DFT results

crystal & space group & theory & ω$_{p}$ [eV] & rms band velocity at the Fermi level [×10⁵ m/s] & electrical resistivity times electron MFP [×10⁻¹⁶ Ω m²] & minimum plasma energy ħω_p [eV] & largest principal plasma frequency [eV] & product of resistivity and electron mean free path along the most favourable axis [×10⁻¹⁶ Ω m²] \\
\hline
FeAg$_{7}$F$_{12}$ & R-3 & r²SCAN+U & 0.50 & 0.86 & 182 & 0.22 & 0.60 & 133 \\